According to r2SCAN+D4, SSb2 [P-3m1, No. 164] has a unit cell volume of 248.8 Å³ and a number of atoms in the cell of 9.